DFT results

We ran r2SCAN+D4 on Li2O (Fm-3m) (+3% uniaxial strain along [001]) and found that its static dielectric constant is 7.2. Measurements on unstrained Li2O (Fm-3m) find a static permittivity of 8.8 (polycrystal, 298 K).
We ran GGA-PBEsol on SrLaPSe (R3m) (+1.6% biaxial strain in the (0001) plane) (remark: doubtful) and found that its static dielectric constant is 20.5.
We ran GGA-PBEsol on ZnBa2F6 (#164) (uniaxially strained by +0.75% along [0001]) and found that its static dielectric constant is 16.3.
We ran SG4 on ZnLi2Br3Cl (#8) and found that its static dielectric constant is 5.2.
When Rb4SSe (#123) is calculated with DFT-LDA, the static dielectric constant is 5.9.
We ran r²SCAN on HfBaSi3O9 (#188) and found that its static dielectric constant is 8.6.
We ran r²SCAN on AlAg2F5 (#71) and found that its static dielectric constant is 6.8.
When CuNa2KO2 (#107) is calculated with r²SCAN, the static dielectric constant is 8.2.
We ran GGA-PBEsol on GaCuMg2Se4 (#121) (uniaxially strained by +0.8% along [110]) (remark: doubtful) and found that its static dielectric constant is 9.8.
When langasite-type TaGa3Sr3Si2O14 is calculated with r²SCAN, the static dielectric constant is 13.5. When it is measured, the static permittivity is 17.9 (Ca3Ga2Ge4O14 type, single crystal, along c).
When MgZn2MoN4 (I-42m) is calculated with r²SCAN, the static dielectric constant is 13.0.
When TlMgSbCl6 (#149) is calculated with GGA-PBEsol, the static dielectric constant is 12.4.
We ran r2SCAN and r2SCAN+rVV10 on Bi2OS2 (P4/nmm) and found that its static dielectric constant is 135.0.
We ran r²SCAN on Ba4B2ON4 (#64) and found that its static dielectric constant is 17.4.
When Sr3LaC2N4F5 (#8) is calculated with r²SCAN, the static dielectric constant is 11.2.
When Ge3P4 (#159) is calculated with r²SCAN (remark: doubtful), the static dielectric constant is 16.5.
We ran r²SCAN on CdMgSSe (#156) (at 3 GPa) and found that its static dielectric constant is 7.4.
When Cs2PdH6 (Fm-3m) is calculated with GGA-PBEsol, the static dielectric constant is 6.0.
When Cu4Ca2Se3S (#8) is calculated with GGA-PBEsol (remark: doubtful), the static dielectric constant is 15.0.
We ran r²SCAN on AlCa3N3 (#14) and found that its static dielectric constant is 17.6.
We ran r²SCAN on BiYO2S (#156) and found that its static dielectric constant is 28.2.
We ran GGA-PBEsol on Al4P2AsSb (#121) (remark: doubtful) and found that its static dielectric constant is 11.7.
We ran r²SCAN on BiMg2ScO6 (R3) and found that its static dielectric constant is 13.6.
We ran r²SCAN on TiZnTeO6 (#163) and found that its static dielectric constant is 22.1.
When Tl2YLaTe3S (#6) is calculated with r²SCAN, the static dielectric constant is 20.2.
When CaSrO4 (#12) is calculated with r²SCAN, the static dielectric constant is 11.4.
When Nd4N2Se3 (#15) is calculated with r²SCAN, the static dielectric constant is 19.2.
When ZnMnO5As (#62) is calculated with r2SCAN+U and HSE06, the static dielectric constant is 10.2.
We ran r2SCAN and r2SCAN+rVV10 on SbSeS5 (#1) and found that its static dielectric constant is 7.5.
We ran r2SCAN+U and HSE06 on CrAuF6 (#148) and found that its static dielectric constant is 7.2.
When La3CoO6 (Cmc21) is calculated with r2SCAN+U and HSE06, the static dielectric constant is 17.9.
When CrF3 (P4/mbm) is calculated with r2SCAN+U and HSE06, the static dielectric constant is 5.2.